{"formula": "In2HfF6", "sg": "P-3m1", "xc": "HSE06+D3", "volume of the unit cell (Z = 1) [Å³]": 189.7}
{"formula": "MgO8V3", "sg": "No. 12", "xc": "DFT-r2SCAN", "volume of the unit cell [Å³]": 285.2, "number of formula units Z": 2, "volume per atom [Å³]": 11.88}
{"formula": "Al4CoZn2", "sg": "No. 63", "xc": "DFT-PBE", "volume of the unit cell (Z = 4) [Å³]": 421.4}
{"formula": "S5SeTi2Zr", "sg": "No. 156", "xc": "vdW-DF3-opt2", "volume of the unit cell [Å³]": 183.4, "number of atoms in the cell": 9}